Computed values

With r2SCAN+rVV10, we obtain for UMnCsS$_4$ (P2$_1$/m) a nearest-neighbour Mn–S distance of 2.27 Å, a nearest-neighbour U–S distance of 2.65 Å and a nearest-neighbour Cs–S distance of 3.39 Å.
With r2SCAN with HSE06 band edges, we obtain for a Vac$_{\mathrm{O}}$ center in In$_2$TeO$_6$ (P321) (site 6g at 0.13 0.59 0.27) (remark: further charges may be stable) a trap level E$_t$ − E$_v$ (2+/+) of 2.00 eV, a trap depth E$_c$ − E$_t$ (2+/+) of 1.09 eV, a trap level E$_t$ − E$_v$ (+/0) of 2.19 eV and a trap depth E$_c$ − E$_t$ (+/0) of 0.89 eV.
Calculations on Hf3MoW2N6 (R32) with GGA-PBEsol yield a formation energy from the elements of -0.94 eV per atom.
Calculations on Nb$_2$Cu$_3$O$_8$ (P$\bar{1}$) with r²SCAN yield a volume dependence of the magnetic moment, ∂ln m/∂ln V of 0.12 and an inverse volume compressibility of 35.0 GPa.